DFT results

crystal  space group  theory  result
CdHg2  I4/mmm  r2SCAN+rVV10  volume of the unit cell 137.0 Å³; number of atoms in the cell 6; volume per atom 22.84 Å³
CaLaIrIn  Amm2  MS1  volume of the unit cell (8 atoms) 215.4 Å³
L12 PbPt3  Pm-3m  WC  volume of the unit cell 68.83 Å³; number of atoms in the cell 4
BiSn2Ca2  P4/mbm  r2SCAN+rVV10  volume of the unit cell (10 atoms) 298.6 Å³
tetragonal InTe  I4/mcm  PBE  volume of the unit cell (16 atoms) 537.8 Å³
AlB3N4  C2/m  vdW-DF2  volume of the unit cell 348.6 Å³; number of formula units Z 4
Al2Se2Te  I4_1md  vdW-DF-cx  volume of the unit cell 568.6 Å³; number of atoms in the cell 20
ZnAg2GeSe3Te  Amm2  PET-OMAD-S (machine-learned potential)  volume of the unit cell 819.3 Å³; number of atoms in the cell 32